Calculated properties

With r2SCAN, we obtain for tetragonal Al8 Fe1 Mn7 (I4/mmm) (close dopant pair) (remark: doubtful: the cells may be in different spin or electronic states, so their differences needn't come from the stated change) a density of states within about 0.4 eV of the Fermi level of 0.489 states/eV per atom, a spin polarisation near the Fermi level of -21.94 % and a net spin moment of the cell of 41.6 μB.